First-principles data

crystal; symmetry; expt.; theory; bulk elastic modulus [GPa]
C3Ge2Zr; Imm2, #44; -; DFT-PBEsol; 161
B2 AgMg; Pm-3m, #221; bulk modulus = 66 GPa; DFT (r2SCAN); 71
K2UO4; I4/mmm; -; DFT (r2SCAN); 67
Ge3SiSn2; I-4m2, #119; -; DFT-PBEsol; 60
S2Se4SiW2; P-3m1, #164; -; r2SCAN+rVV10; 50
LaCoC2; Cc; -; DFT (r2SCAN); 157
Mn2RuSn; I-4m2, #119; -; DFT (r2SCAN); 135
HfNi3; P63/mmc, #194; -; DFT (r2SCAN); 200
Ga3Mn2; P4/m, #83; -; DFT (r2SCAN); 90
half-Heusler titanium cobalt antimonide; -; -; DFT (r2SCAN); 154
Ba3Zr2S7; I4/mmm; -; r2SCAN+rVV10; 67
AgIrO6Pd; P-31c, #163; -; DFT (r2SCAN); 105
NbTa4Ti5; C2/m, #12; -; DFT (r2SCAN); 141
Sc10As3P3; P-62m; -; DFT (r2SCAN); 100
EuF6Ge; Fm-3m, #225; -; DFT (r2SCAN); 58
BaGe2Mg2Sr; P4mm, #99; -; DFT (r2SCAN); 39
Pd4Zr3; R-3, #148; -; r2SCAN+rVV10; 162
Ta6Nb5Rh; Immm; -; DFT (r2SCAN); 199
SrNi2V2O8; I41cd; -; r2SCAN+U; 100
CoPt3Sc4; I4/mmm, #139; -; DFT (r2SCAN); 133
Al2AuCaPt; P4/nmm, #129; -; PET-OMAD-S (machine-learned potential); 96
CuInSrTe3; P21/m, #11; -; r2SCAN+rVV10; 40
Al3NiY10; P63/mmc, #194; -; DFT (r2SCAN); 54
Ge4LiNaO9; Pca21, #29; -; DFT (r2SCAN); 98
W2Al; P4/nmm; -; DFT (r2SCAN); 230
NScSnTi; P63mc, #186; -; DFT-PBEsol; 136
CoGa12U4; Im-3m, #229; -; DFT (r2SCAN); 98
HgKTeTl; F-43m, #216; -; DFT-PBEsol; 23
C3Nb2Ta2; C2/m, #12; -; DFT (r2SCAN); 264
GaIn2La3; P-3m1, #164; -; DFT-PBEsol; 55
CuSi2Sr; P21/m, #11; -; DFT (r2SCAN); 76
BaZnOS; Cmcm; -; DFT (r2SCAN); 67